DFT results

Q: What does r2SCAN+rVV10 give for triclinic CoS6F2 in #2?
A: The electron density-of-states effective mass is 14 m_e, the conduction-band effective DOS at 300 K is 1.3e+21 cm^-3, the energy distance to the next-lowest conduction band with the same spin orientation is 0.35 eV, the hole mass is 3.1 m_e, the hole DOS effective mass is 4.7 m_e and the valence band effective density of states Nv at 300 K is 2.5e+20 cm^-3.

Task: estimate the r2SCAN meta-GGA result for PbCuScS3 in Cmcm.
Answer: electron density-of-states effective mass 2.0 m_e, conduction-band effective DOS at 300 K 6.9e+19 cm^-3, splitting between the lowest and second-lowest conduction bands 0.19 eV, hole mass 1.1 m_e, hole DOS effective mass 1.8 m_e and valence band effective density of states Nv at 300 K 6.3e+19 cm^-3